Computed values

- clausthalite (lead monoselenide): PBEsol ρ 8.364 g/cc, average nearest-neighbor distance 3.051 Å, lattice constant a 6.103 Å, mean bond length between the Pb site and its 6 nearest neighbours 3.051 Å [lab value: density 8.1 g/cm³ (300 K), a = 6.117 Å (cubic)]